First-principles data

* BaSrF2 [R-3m]: r²SCAN plasmonic quality factor −ε1/ε2 at 633 nm 0.14, fraction of incident sunlight absorbed by an opaque specimen 60 %, visible light transmittance of a 10 nm film 72 %, energy width ΔE of the hyperbolic window 0.00 eV, interband ε2 averaged over 800–2500 nm 11